PBEsol predicts that KNaSrCaI6 (space group R3) has a volume of the conventional unit cell (hexagonal axes) of 1271 Å³, a number of atoms in the cell of 30 and a volume per atom of 42.38 Å³.
LDA gives B2 HfRu a volume of the conventional unit cell of 32.12 Å³, a number of formula units Z of 1 and a volume per atom of 16.06 Å³.
HSE06 predicts that TaRuAgCu (space group Pmmm) has a volume of the conventional unit cell (Z = 1) of 59.61 Å³ and a volume per atom of 14.90 Å³.
r2SCAN-L gives Ba2LuAsO6 (space group Fm-3m) a volume of the conventional unit cell of 542.9 Å³ and a number of atoms in the cell of 40.
r2SCAN predicts that Ti2ReO6 (space group P4_2/mnm) has a volume of the conventional unit cell of 190.4 Å³ and a number of formula units Z of 2.
PET-OMat-S (machine-learned potential) gives IrPdGe2 (space group P2_1) a volume of the conventional unit cell of 123.9 Å³ and a number of formula units Z of 2.
MACE-MPA-0 (machine-learned potential) gives Zr5Bi3P (space group P6_3/mcm) a volume of the conventional unit cell (18 atoms) of 397.3 Å³ and a volume per atom of 22.07 Å³.
r2SCAN gives AuAlS2 (space group I-42d) a volume of the conventional unit cell of 335.9 Å³ and a number of formula units Z of 4.